Simulation summary

filled skutterudite SrRu4As12; r2SCAN; imaginary part of the interband dielectric function at 3 eV 22; imaginary part of the interband dielectric function at 5 eV 13
PrNiP (space group P6_3/mmc); r2SCAN; imaginary part of the interband dielectric function at 3 eV 7.7; imaginary part of the interband dielectric function at 5 eV 8.3